Computed values

With DFT (r2SCAN), we obtain for orthorhombic CoVSc in No. 74 an energy above the convex hull of 95 meV per atom, an E_coh of 4.58 eV per atom, a DOS at EF of 0.77 per eV per atom, a bare Sommerfeld coefficient of 5.46 mJ/(mol K²) and a density ρ of 5.81 g/cm3.

With DFT (r2SCAN), we obtain for monoclinic SnAu6Y in No. 12 an energy above the convex hull of 51 meV per atom, an E_coh of 3.86 eV per atom, a DOS at EF of 0.24 per eV per atom, a bare Sommerfeld coefficient of 4.48 mJ/(mol K²), a density ρ of 14.91 g/cm3 and a formation energy per atom including spin-orbit coupling of -0.369 eV per atom.

Calculations on tetragonal Pt4TiLa2Si3 in No. 115 with DFT (r2SCAN) yield an energy above the convex hull of 28 meV per atom, an E_coh of 6.09 eV per atom, a DOS at EF of 0.53 per eV per atom, a bare Sommerfeld coefficient of 12.5 mJ/(mol K²), a density ρ of 10.57 g/cm3 and a formation energy per atom including spin-orbit coupling of -1.153 eV per atom.

With DFT (r2SCAN), we obtain for orthorhombic AlCu9Sr2 in No. 65 an energy above the convex hull of 23 meV per atom, an E_coh of 3.61 eV per atom, a DOS at EF of 0.45 per eV per atom, a bare Sommerfeld coefficient of 12.7 mJ/(mol K²) and a density ρ of 6.68 g/cm3.

With DFT (r2SCAN), we obtain for CaPt3In6 in P21/m an energy above the convex hull of 78 meV per atom, an E_coh of 3.97 eV per atom, a DOS at EF of 0.37 per eV per atom, a bare Sommerfeld coefficient of 8.7 mJ/(mol K²), a density ρ of 9.94 g/cm3 and a formation energy per atom including spin-orbit coupling of -0.599 eV per atom.

With DFT (r2SCAN), we obtain for hexagonal Ga9Ir2Sr in No. 191 an energy above the convex hull of 35 meV per atom, an E_coh of 3.90 eV per atom, a DOS at EF of 0.14 per eV per atom, a bare Sommerfeld coefficient of 4.0 mJ/(mol K²), a density ρ of 8.12 g/cm3 and a formation energy per atom including spin-orbit coupling of -0.425 eV per atom.

Calculations on cubic Sn3Sc4 in No. 220 with DFT (r2SCAN) yield an energy above the convex hull of 13 meV per atom, an E_coh of 4.42 eV per atom, a DOS at EF of 0.18 per eV per atom, a bare Sommerfeld coefficient of 2.94 mJ/(mol K²), a density ρ of 5.32 g/cm3 and a formation energy per atom including spin-orbit coupling of -0.725 eV per atom.

Calculations on rhombohedral Ir3HfBa4O12 in No. 166 with DFT (r2SCAN) yield an energy above the convex hull of 0.0 meV per atom, an E_coh of 5.81 eV per atom, a DOS at EF of 0.32 per eV per atom, a bare Sommerfeld coefficient of 15.2 mJ/(mol K²), a density ρ of 8.84 g/cm3 and a formation energy per atom including spin-orbit coupling of -2.322 eV per atom.

Calculations on monoclinic RhOsTh4Te2 in No. 10 with r2SCAN+rVV10 yield an energy above the convex hull of 0.0 meV per atom, an E_coh of 6.66 eV per atom, a DOS at EF of 0.52 per eV per atom, a bare Sommerfeld coefficient of 9.84 mJ/(mol K²), a density ρ of 10.61 g/cm3 and a formation energy per atom including spin-orbit coupling of -1.049 eV per atom.

With DFT (r2SCAN), we obtain for tetragonal MgYCa in No. 129 an energy above the convex hull of 26 meV per atom, an E_coh of 2.69 eV per atom, a DOS at EF of 0.88 per eV per atom, a bare Sommerfeld coefficient of 6.24 mJ/(mol K²) and a density ρ of 2.60 g/cm3.

Calculations on NiIrSn2 in Pmma with DFT (r2SCAN) yield an energy above the convex hull of 64 meV per atom, an E_coh of 4.77 eV per atom, a DOS at EF of 0.48 per eV per atom, a bare Sommerfeld coefficient of 4.52 mJ/(mol K²), a density ρ of 11.02 g/cm3 and a formation energy per atom including spin-orbit coupling of -0.189 eV per atom.

Calculations on tetragonal Al2Ni9Te in No. 123 with DFT (r2SCAN) yield an energy above the convex hull of 75 meV per atom, an E_coh of 4.53 eV per atom, a DOS at EF of 0.65 per eV per atom, a bare Sommerfeld coefficient of 18.4 mJ/(mol K²), a density ρ of 8.49 g/cm3 and a formation energy per atom including spin-orbit coupling of -0.251 eV per atom.

Calculations on tetragonal RhCaBN in No. 129 with DFT (r2SCAN) yield an energy above the convex hull of 14 meV per atom, an E_coh of 5.63 eV per atom, a DOS at EF of 0.24 per eV per atom, a bare Sommerfeld coefficient of 2.24 mJ/(mol K²) and a density ρ of 5.37 g/cm3.

Calculations on Ni3Fe2Sb(PO4)6 in R3 with r2SCAN+U yield an energy above the convex hull of 108 meV per atom, a DOS at EF of 0.18 per eV per atom, a bare Sommerfeld coefficient of 15.5 mJ/(mol K²), a density ρ of 3.79 g/cm3 and a formation energy per atom including spin-orbit coupling of -1.983 eV per atom.

Calculations on YCoGa3 in Pnma with DFT (r2SCAN) yield an energy above the convex hull of 35 meV per atom, an E_coh of 3.98 eV per atom, a DOS at EF of 0.43 per eV per atom, a bare Sommerfeld coefficient of 5.05 mJ/(mol K²) and a density ρ of 6.93 g/cm3.

With DFT (r2SCAN), we obtain for YPd2F8 in C2/m an energy above the convex hull of 111 meV per atom, an E_coh of 4.20 eV per atom, a DOS at EF of 0.11 per eV per atom, a bare Sommerfeld coefficient of 2.8 mJ/(mol K²) and a density ρ of 4.72 g/cm3.